Calculated properties

an InP/MgS$_{1-x}$Se$_x$ (x = 0.8125) heterostructure, strained to InP (110) was studied in HSE06 + spin-orbit coupling, where its valence band offset ΔE$_v$ (positive if lower in the second layer) equals 1.455 eV, its calculated E$_g$(first layer) equals 1.384 eV and its calculated E$_g$(second layer) equals 3.602 eV.
Within r²SCAN, LaMn2Pt3 (P6/mmm) is found to have a magnitude of the Mn spin magnetic moment with spin-orbit coupling of 3.89 Bohr magnetons, a magnitude of the Pt spin magnetic moment with spin-orbit coupling of 0.25 Bohr magnetons and a total spin moment M$_{spin}$ with spin–orbit coupling (SOC) of 8.36 μB per formula unit.
Fe$_7$Al$_3$ (C2/m) was studied in r²SCAN, with independent particles, where its film k at 365 nm equals 2.51 and its n$_{film}$(365 nm) equals 2.08.
Within HSE, Tl$_2$MnHf$_2$Se$_6$ (C2/m) is found to have a calculated E$_g$^dir of 1.55 eV and a bandgap calculated with spin–orbit coupling (SOC) of 1.43 eV.
Within r²SCAN+rVV10, ordered Mg$_{0.5}$Zn$_{0.5}$Se (Cm) (at T = 300 K) is found to have a lattice thermal conductivity κ$_L$ in the a direction of 12 W m⁻¹ K⁻¹, a phonon thermal conductivity along b of 13 W m⁻¹ K⁻¹ and a c-axis lattice thermal conductivity of 12 W m⁻¹ K⁻¹.
KMg4PAs2 (P4/mmm) was studied in optPBE-vdW, where its average volume per atom equals 25.0 A^3/atom.
Within r²SCAN+rVV10, cubic CdSe (110) covered by CrB$_4$ (001) (remark: this method failed a lab check: work of separation) is found to have a W$_{sep}$ of 1.35 J/m².
La$_2$ScGaO$_6$ (P2$_1$/c) was studied in r²SCAN shifted to the HSE06 gap, where its 589 nm index of refraction with vibration direction nearly normal to (001) equals 2.07, its b-axis refractive index at 589 nm equals 2.08 and its refractive index at 589 nm for light polarized at 5° to a equals 2.10.
LaCu$_2$GeSi (I4mm) was studied in r²SCAN, where its interband imaginary permittivity ε″ at 0.5 eV equals 11, its interband imaginary permittivity ε″ at 0.75 eV equals 17, its interband imaginary permittivity ε″ at 1 eV equals 18, its interband imaginary permittivity ε″ at 1.25 eV equals 22, its interband imaginary permittivity ε″ at 1.5 eV equals 19 and its interband imaginary permittivity ε″ at 2 eV equals 15.
Within r²SCAN, ScMnCoSi2 (I-4m2) is found to have a magnetic moment at the Mn site of 2.84 Bohr magnetons, a magnetic moment at the Co site of 0.78 Bohr magnetons and a magnetic moment at the Si site of -0.05 Bohr magnetons.
CsC$_4$O$_3$N$_2$H$_4$I (P$\bar{1}$) was studied in r²SCAN, where its average electron effective mass equals 23.00 m_e.
Within r²SCAN + spin-orbit coupling, CdTa(BF4)F6 (P21/c) is found to have an E$_g$ (r2SCAN+SOC) of 6.65 eV.
Within r²SCAN+rVV10, tin(II) telluride (Pnma) is found to have a wavenumber of the lowest-lying optical phonon at the Brillouin zone centre (negative if imaginary) of 21.17 cm⁻¹.
Within HSE06 + spin-orbit coupling, hole transport in LiBeSb (P6$_3$mc) is found to have a maximum PF/τ at 300 K of 4.0 ×10¹⁰ W/(m K² s), a maximum PF/τ at 600 K of 12 ×10¹⁰ W/(m K² s) and a maximum PF/τ at 900 K of 22 ×10¹⁰ W/(m K² s).
Within r²SCAN with HSE06 band edges, a Va$_\text{F}$ center in YInF$_6$ (Fm$\bar{3}$m) is found to have a N$_{unpaired}$ (q = +1) of 0.00, a N$_{unpaired}$ (q = 0) of 1 and a N$_{unpaired}$ (q = -1) of 0.00.
TiSbS$_4$ (P2/m) was studied in r²SCAN+rVV10, where its calculated energy band gap equals 0.00 eV.
Within GGA-PBEsol, BaSr$_2$CaSn$_2$Ti$_2$O$_{12}$ (R3m) is found to have an average electron effective mass of 1.28 m_e.
amorphous Ga$_{0.64}$In$_{0.36}$O$_{1.5}$ was studied in r²SCAN+rVV10 (remark: a learned potential made the glass), where its mass density ρ$_m$ equals 5.87 g cm⁻³.
Within r²SCAN+rVV10, Ba$_2$U$_3$S$_9$ (C2/c) is found to have an EFG tensor eigenvalue V$_{zz}$ for Ba of 5.02 ×10²¹ V/m², an EFG asymmetry parameter η at the Ba site of 0.36, an absolute value of the nuclear quadrupole coupling constant of barium of 28.6 MHz and a frequency of the uppermost Ba NQR line of 14.6 MHz.
Within r²SCAN+U, Ba$_2$ZnFeO$_6$ (Fm$\bar{3}$m) is found to have a N(E$_F$) of 0.57 per eV per atom.
BaIn$_2$Al$_2$ (P4/nmm) was studied in r²SCAN, where its Al 3p electron count per atom (filled states) equals 2.2 and its centre of gravity of the occupied Al 3p states with respect to the Fermi energy equals -3.02 eV.
amorphous Al$_{0.74}$Hf$_{0.16}$Lu$_{0.1}$O$_{1.58}$ was studied in r²SCAN+rVV10 (remark: a learned potential made the glass; this method failed its lab check; its conductivities tend to be low), where its thermal conductivity at 600 K from Allen-Feldman theory equals 1.27 W m⁻¹ K⁻¹.
La$_2$ZnIn$_3$ (Pmm2) was studied in r²SCAN, where its interband imaginary permittivity ε″ at 3 eV equals 13 and its interband imaginary permittivity ε″ at 5 eV equals 8.9.
Within MS0, MgIn (C2/m) is found to have a density of states within about 0.2 eV of the Fermi energy of 0.409 states/eV per atom.
Cs$_2$Al$_2$P$_2$S (C2/m) ((001) in-plane biaxial strain of +2%) was studied in HSE (remark: without LO-TO splitting), where its ω$_{max}$(Γ) equals 422 cm⁻¹.
Ra$_2$CrTaO$_6$ (Fm$\bar{3}$m) was studied in HSE, where its calculated E$_g$^dir equals 4.19 eV and its bandgap calculated with spin–orbit coupling (SOC) equals 4.11 eV.
LiNi$_{20}$Si$_2$B$_6$ (Fm$\bar{3}$m) was studied in r²SCAN, where its crystallographic density D$_x$ equals 7.88 g cm⁻³, its energy relative to competing phases equals -2 meV atom⁻¹, its E$_{coh}$ equals 5.19 eV atom⁻¹ and its electronic DOS g(E$_F$) equals 0.43 per eV per atom.
Within r²SCAN+rVV10, the (115) Mg$_6$GeSb surface (P4/nmm) is found to have a surface energy of 0.76 J/m².
CaAuGe (Imm2) was studied in r²SCAN, where its N(E$_F$) equals 0.27 per eV per atom.
Within r²SCAN, Ag$_4$Zn$_5$ (I4/mmm) is found to have a plasma frequency of 9.0 eV, a root-mean-square Fermi velocity of 1.38 ×10⁶ m/s, a density of states at the Fermi level for both spins of 0.25 per eV per atom, a total e–ph coupling constant of 0.40, a transport EPC parameter of 0.39 and a phonon energy at which the cumulative transport electron-phonon coupling reaches half its total of 10 meV.
HfPd$_2$Ag (I4/mmm) was studied in GGA-PBEsol, where its elastic tensor component C$_{13}$ equals 146.7 GPa, its elastic tensor component C$_{33}$ equals 264.6 GPa, its elastic tensor component C$_{44}$ equals 95.11 GPa, its Poisson's ratio (Voigt–Reuss–Hill average) equals 0.320, its longitudinal acoustic velocity (polycrystalline average) equals 4.644 km/s and its isotropic aggregate V$_S$ equals 2.389 km/s.
KNi$_3$AlSi$_3$O$_{10}$(OH)$_2$ (P1) was studied in r²SCAN+U, where its calculated energy band gap equals 3.53 eV.